Calculated properties

compound  space group  theory  remark  result
Na3Sn4S8  C2/m  r2SCAN+rVV10  -  unit cell volume 667.8 Å³; number of formula units Z 2; volume per atom 22.26 Å³
Tl9GaTi3O12  P21  DFT (r2SCAN)  -  unit cell volume (50 atoms) 999.5 Å³; volume per atom 19.99 Å³
KFeSe₂  C2/c, No. 15  r2SCAN+rVV10  -  unit cell volume (16 atoms) 432.6 Å³
B₅N₃As₂  Imm2, No. 44  DFT (r2SCAN)  -  unit cell volume (20 atoms) 174.2 Å³; volume per atom 8.709 Å³
half-Heusler MgAgAs  -  hybrid DFT (HSE06)  -  unit cell volume 250.1 Å³; number of formula units Z 4
Au₄In₃SbO₈  R3̄m, No. 166  DFT (r2SCAN)  -  unit cell volume (hexagonal axes) 736.7 Å³; number of formula units Z 3
SrCa2Ni9  R-3m  DFT (PBEsol)  -  unit cell volume (hexagonal axes, 36 atoms) 512.9 Å³
NbMoSe3Te  P3m1  HSE06+D3(BJ)  -  unit cell volume (Z = 1) 122.8 Å³
MgCdGe₂O₄  P4mm, No. 99  DFT (LDA)  -  unit cell volume 110.2 Å³; number of formula units Z 1
Ru2IrNiSi8  P2/m  DFT (r2SCAN)  -  unit cell volume 173.9 Å³; number of formula units Z 1
Al3InO4  Amm2  SG4  -  unit cell volume 224.0 Å³; number of atoms in the cell 16
TaAg₃  P6̄m2, No. 187  MACE-MPA-0 (machine-learned potential)  -  unit cell volume (Z = 1) 71.54 Å³; volume per atom 17.89 Å³
AlN (aluminum nitride)  -  DFT (PBEsol)  -  unit cell volume 41.92 Å³; number of formula units Z 2
CoMo(OH)₆  P1, No. 1  r2SCAN+U+rVV10  -  unit cell volume 101.5 Å³; number of formula units Z 1
Pb₂SnSSe₂  Imm2, No. 44  DFT (PBEsol)  doubtful: it relaxed to a cell whose proportions differ from the given one's by over 8%  unit cell volume (12 atoms) 320.6 Å³
Sn₄SeS₃  Pm, No. 6  rev-vdW-DF2  -  unit cell volume 199.4 Å³; number of atoms in the cell 8
CBrN  Imm2, No. 44  DFT (LDA)  -  unit cell volume 131.7 Å³; number of formula units Z 2; volume per atom 21.96 Å³
La₂GaAl₂Sb  P6̄m2, No. 187  DFT (r2SCAN)  -  unit cell volume (6 atoms) 153.2 Å³
ScV₂  P6/mmm, No. 191  hybrid DFT (HSE06)  -  unit cell volume 48.64 Å³; number of atoms in the cell 3
Li₂HfI₆  R3̄, No. 148  r2SCAN+rVV10  -  unit cell volume (hexagonal axes, 27 atoms) 912.9 Å³
LiSr₂TaN₃F  Pbca, No. 61  DFT (r2SCAN)  -  unit cell volume (Z = 8) 959.4 Å³
alpha-zirconium monosilicide  Pnma, No. 62  DFT (PBEsol)  -  unit cell volume 138.5 Å³; number of atoms in the cell 8; volume per atom 17.31 Å³
antiperovskite Sc3AlC  Pm-3m  MACE-MPA-0 (machine-learned potential)  -  unit cell volume (5 atoms) 90.89 Å³
Sr₂ZnSeO₆  Fm3̄m, No. 225  DFT (r2SCAN)  -  unit cell volume (40 atoms) 463.2 Å³
Al3BN4  P-43m  DFT (PBE)  -  unit cell volume (Z = 1) 75.26 Å³; volume per atom 9.407 Å³
H₄PbPCl₃  R3, No. 146  DFT (r2SCAN)  -  unit cell volume (hexagonal axes) 539.9 Å³; number of formula units Z 3
Ca3Al2O6  I4/mmm  r2SCAN+rVV10  -  unit cell volume (Z = 2) 250.4 Å³
2H-vanadium ditelluride  -  DFT (LDA)  -  unit cell volume (Z = 2) 142.5 Å³
Mg₂GaGe  C2, No. 5  DFT (LDA)  -  unit cell volume 155.5 Å³; number of formula units Z 2; volume per atom 19.44 Å³
Ba₃CaS₄  Pm3̄m, No. 221  PET-OMAD-S (machine-learned potential)  -  unit cell volume 239.5 Å³; number of formula units Z 1; volume per atom 29.94 Å³
In₂Ga₃PAs₄  R3m, No. 160  PBE+D3  -  unit cell volume (hexagonal axes) 752.2 Å³; number of atoms in the cell 30; volume per atom 25.07 Å³
Na₃In₂GaO₆  C2/m, No. 12  DFT (r2SCAN)  -  unit cell volume (Z = 2) 279.8 Å³